crystal; space group; theory; result
TaPd2Cu; Pmmn; r2SCAN meta-GGA; "shear modulus μ 73.6 GPa; modulus of elasticity in tension 198 GPa; Poisson ratio (ν) 0.35; D_calc 13.1 g/cm³; hydrostatic bulk modulus 215 GPa; universal anisotropic index 0.59"
CePuAl₄; F4̄3m, No. 216; r2SCAN meta-GGA; "interband ε2 at 0.5 eV 75; interband ε2 at 0.75 eV 72; interband ε2 at 1 eV 53; interband ε2 at 1.25 eV 34; interband ε2 at 1.5 eV 25; interband ε2 at 2 eV 23"
BiBO₃; P2/c, No. 13; r2SCAN meta-GGA; "hole mass mh at 20 degrees from [101̄] 0.46 m_e; hole effective mass along [101] 2.1 m_e; b-axis hole effective mass 5.3 m_e"
Cu₂CrSiS₄; I4̄2m, No. 121; r2SCAN meta-GGA; largest sphere-integrated spin magnetisation 3.37 Bohr magnetons